Computed values

Task: estimate the PBEsol+DMFT result for LiPd2Ni9 (P-3m1) (on the lattice of LiPd2Cu9).
Answer: largest screened d-shell local moment in the paramagnetic phase 0.492 μ_B, largest equal-time local magnetic moment of any d shell 1.041 μ_B and ratio of the quasiparticle effective mass to the band mass 3.157